Within DFT-r2SCAN, trigonal ordered RhAl0.5Ga0.5 (P-3m1, trigonal) (3/3 superlattice) is found to have a density of 9.392 g/cm^3, a mean nearest-neighbor separation of 2.575 Å, an a of 4.225 Å, a lattice parameter c of 10.38 Å, an average distance from Al to its 8 nearest neighbors of 2.584 Å and an average distance from Ga to its 8 nearest neighbors of 2.596 Å.
Within DFT-PBEsol, tetragonal TaNb2N4 (P4/mmm, tetragonal) is found to have a density of 9.06 g/cm^3 and a total density of states (TDOS) at EF of 0.25 per eV per atom.
As24Se76 glass was studied in r2SCAN+rVV10 (remark: a learned potential made the glass), where its density equals 4.328 g/cm^3, its Young modulus equals 12.7 GPa, its average coordination number equals 2.23, its bond length averaged over all bonds equals 2.403 Å and its ΔE_form equals 0.0174 eV atom⁻¹.
Within DFT-r2SCAN, Ti39Al30W25Ta6 glass (remark: a learned potential made the glass; some cells are partly ordered) is found to have a density of 8.41 g/cm^3.